DFT results

Calculations on melt-quenched amorphous Co-B-Ta (12 at.% B and 6 at.% Ta, balance Co) with DFT-r2SCAN (remark: a learned potential made the glass) yield a vibrational contribution to the entropy at room temperature of 3.39 k_B per atom and a zero-point vibrational energy (ZPVE) of 42.4 meV atom⁻¹.
Calculations on glassy hafnium silicon lanthanum oxide (Si/(Hf+Si+La) = 0.21, La/(Hf+Si+La) = 0.11) with r²SCAN+rVV10 (remark: a learned potential made the glass) yield a vibrational contribution to the entropy at room temperature of 2.38 k_B per atom and a zero-point vibrational energy (ZPVE) of 73.5 meV atom⁻¹.
With DFT-r2SCAN, we obtain for amorphous Fe43Co36B21 (remark: a learned potential made the glass) a vibrational contribution to the entropy at room temperature of 2.93 k_B per atom and a zero-point vibrational energy (ZPVE) of 49.8 meV atom⁻¹.
Calculations on glassy SiCaON (34.4 at.% Si, 6.1 at.% Ca, 28.6 at.% O and 30.9 at.% N) with r²SCAN+rVV10 (remark: a learned potential made the glass) yield a vibrational contribution to the entropy at room temperature of 1.53 k_B per atom and a zero-point vibrational energy (ZPVE) of 103 meV atom⁻¹.
With r²SCAN+rVV10, we obtain for glassy aluminum zirconium oxide (Zr/(Al+Zr) = 0.27) (remark: a learned potential made the glass) a vibrational contribution to the entropy at room temperature of 1.76 k_B per atom and a zero-point vibrational energy (ZPVE) of 84.4 meV atom⁻¹.
With r²SCAN+rVV10, we obtain for glassy silicon boron magnesium aluminum oxide (B/(Si+B+Mg+Al) = 0.22, Mg/(Si+B+Mg+Al) = 0.18, Al/(Si+B+Mg+Al) = 0.1) (remark: a learned potential made the glass) a vibrational contribution to the entropy at room temperature of 1.72 k_B per atom and a zero-point vibrational energy (ZPVE) of 104 meV atom⁻¹.
With r²SCAN+rVV10, we obtain for amorphous Ge38As32S30 (remark: a learned potential made the glass) a vibrational contribution to the entropy at room temperature of 4.14 k_B per atom and a zero-point vibrational energy (ZPVE) of 33.7 meV atom⁻¹.
Calculations on glassy hafnium lanthanum aluminum titanium oxide (La/(Hf+La+Al+Ti) = 0.24, Al/(Hf+La+Al+Ti) = 0.11, Ti/(Hf+La+Al+Ti) = 0.11) with r²SCAN+rVV10 (remark: a learned potential made the glass) yield a vibrational contribution to the entropy at room temperature of 2.51 k_B per atom and a zero-point vibrational energy (ZPVE) of 66.4 meV atom⁻¹.
Calculations on glassy zinc gallium oxide (Zn0.76Ga0.24O1.12) with r²SCAN+rVV10 (remark: a learned potential made the glass) yield a vibrational contribution to the entropy at room temperature of 2.73 k_B per atom and a zero-point vibrational energy (ZPVE) of 61.0 meV atom⁻¹.
Calculations on glassy Se-Ge-Sn (19 at.% Ge and 5 at.% Sn, balance Se) with r²SCAN+rVV10 (remark: a learned potential made the glass) yield a vibrational contribution to the entropy at room temperature of 4.98 k_B per atom and a zero-point vibrational energy (ZPVE) of 27.2 meV atom⁻¹.
With r²SCAN+rVV10, we obtain for glassy SiBON (24.5 at.% Si, 16.3 at.% B, 30.8 at.% O and 28.4 at.% N) (remark: a learned potential made the glass) a vibrational contribution to the entropy at room temperature of 1.30 k_B per atom and a zero-point vibrational energy (ZPVE) of 119 meV atom⁻¹.
With DFT-r2SCAN, we obtain for amorphous W62B38 (remark: a learned potential made the glass) a vibrational contribution to the entropy at room temperature of 3.09 k_B per atom and a zero-point vibrational energy (ZPVE) of 55.6 meV atom⁻¹.
With r²SCAN+rVV10, we obtain for glassy IGO (Ga:In = 57:43) (remark: a learned potential made the glass) a vibrational contribution to the entropy at room temperature of 2.48 k_B per atom and a zero-point vibrational energy (ZPVE) of 66.4 meV atom⁻¹.
With r²SCAN+rVV10, we obtain for glassy B-C-N (21 at.% C and 18 at.% N, balance B, 2.033 g/cm3) (remark: a learned potential made the glass) a vibrational contribution to the entropy at room temperature of 0.909 k_B per atom and a zero-point vibrational energy (ZPVE) of 134 meV atom⁻¹.
With r²SCAN+rVV10, we obtain for amorphous As38Ge26Se36 (remark: a learned potential made the glass) a vibrational contribution to the entropy at room temperature of 4.64 k_B per atom and a zero-point vibrational energy (ZPVE) of 28.5 meV atom⁻¹.
Calculations on amorphous Sn59Al25Ga16 oxide with r²SCAN+rVV10 (remark: a learned potential made the glass) yield a vibrational contribution to the entropy at room temperature of 2.15 k_B per atom and a zero-point vibrational energy (ZPVE) of 74.3 meV atom⁻¹.
Calculations on amorphous Hf62La25Zr13 oxynitride with 31% N with r²SCAN+rVV10 (remark: a learned potential made the glass) yield a vibrational contribution to the entropy at room temperature of 2.66 k_B per atom and a zero-point vibrational energy (ZPVE) of 63.0 meV atom⁻¹.
With r²SCAN+rVV10, we obtain for glassy hafnium aluminum zirconium oxide (Al/(Hf+Al+Zr) = 0.27, Zr/(Hf+Al+Zr) = 0.06) (remark: a learned potential made the glass) a vibrational contribution to the entropy at room temperature of 2.23 k_B per atom and a zero-point vibrational energy (ZPVE) of 73.1 meV atom⁻¹.
Calculations on glassy niobium bismuth oxide (Bi/(Nb+Bi) = 0.29) with r²SCAN+rVV10 (remark: a learned potential made the glass) yield a vibrational contribution to the entropy at room temperature of 2.66 k_B per atom and a zero-point vibrational energy (ZPVE) of 66.4 meV atom⁻¹.
With r²SCAN+rVV10, we obtain for amorphous In57Zn22Sn13Ga8 oxide (remark: a learned potential made the glass) a vibrational contribution to the entropy at room temperature of 2.67 k_B per atom and a zero-point vibrational energy (ZPVE) of 61.3 meV atom⁻¹.
Calculations on amorphous In84Sn6Ga5Zn5 oxide with r²SCAN+rVV10 (remark: a learned potential made the glass) yield a vibrational contribution to the entropy at room temperature of 2.68 k_B per atom and a zero-point vibrational energy (ZPVE) of 60.5 meV atom⁻¹.
Calculations on melt-quenched amorphous Ni-Nb (42.5 at.% Nb, balance Ni) with DFT-r2SCAN (remark: a learned potential made the glass) yield a vibrational contribution to the entropy at room temperature of 3.88 k_B per atom and a zero-point vibrational energy (ZPVE) of 32.7 meV atom⁻¹.
Calculations on glassy IWO (In:W = 90:10) with r²SCAN+rVV10 (remark: a learned potential made the glass) yield a vibrational contribution to the entropy at room temperature of 2.68 k_B per atom and a zero-point vibrational energy (ZPVE) of 62.0 meV atom⁻¹.
Calculations on glassy Hf-Ti-Te-O (cation ratio Hf:Ti:Te = 18:7:75) with r²SCAN+rVV10 (remark: a learned potential made the glass) yield a vibrational contribution to the entropy at room temperature of 2.77 k_B per atom and a zero-point vibrational energy (ZPVE) of 63.8 meV atom⁻¹.
Calculations on amorphous Na34Al31Si20Mg15 oxide with r²SCAN+rVV10 (remark: a learned potential made the glass) yield a vibrational contribution to the entropy at room temperature of 2.12 k_B per atom and a zero-point vibrational energy (ZPVE) of 81.6 meV atom⁻¹.
With r²SCAN+rVV10, we obtain for glassy zirconium yttrium oxide (Zr0.84Y0.16O1.92) (remark: a learned potential made the glass) a vibrational contribution to the entropy at room temperature of 2.29 k_B per atom and a zero-point vibrational energy (ZPVE) of 67.0 meV atom⁻¹.
With DFT-r2SCAN, we obtain for melt-quenched amorphous Cu-Zr-Ni-B (29 at.% Zr, 16 at.% Ni and 11 at.% B, balance Cu) (remark: a learned potential made the glass) a vibrational contribution to the entropy at room temperature of 3.85 k_B per atom and a zero-point vibrational energy (ZPVE) of 36.2 meV atom⁻¹.
With DFT-r2SCAN, we obtain for melt-quenched amorphous Fe-B-Nb (13 at.% B and 10 at.% Nb, balance Fe) (remark: a learned potential made the glass) a vibrational contribution to the entropy at room temperature of 3.30 k_B per atom and a zero-point vibrational energy (ZPVE) of 43.3 meV atom⁻¹.
Calculations on glassy AlSiON (18.8 at.% Al, 18.8 at.% Si, 56.2 at.% O and 6.2 at.% N) with r²SCAN+rVV10 (remark: a learned potential made the glass) yield a vibrational contribution to the entropy at room temperature of 1.59 k_B per atom and a zero-point vibrational energy (ZPVE) of 99.0 meV atom⁻¹.
With r²SCAN+rVV10, we obtain for glassy SiBON (27.4 at.% Si, 8.7 at.% B, 56.3 at.% O and 7.7 at.% N) (remark: a learned potential made the glass; the cells have voids) a vibrational contribution to the entropy at room temperature of 1.58 k_B per atom and a zero-point vibrational energy (ZPVE) of 111 meV atom⁻¹.
With DFT-r2SCAN, we obtain for melt-quenched amorphous Fe-B-C (28 at.% B and 7 at.% C, balance Fe) (remark: a learned potential made the glass) a vibrational contribution to the entropy at room temperature of 2.61 k_B per atom and a zero-point vibrational energy (ZPVE) of 59.0 meV atom⁻¹.
Calculations on glassy In-Al-O (cation ratio In:Al = 66:34) with r²SCAN+rVV10 (remark: a learned potential made the glass) yield a vibrational contribution to the entropy at room temperature of 2.35 k_B per atom and a zero-point vibrational energy (ZPVE) of 70.4 meV atom⁻¹.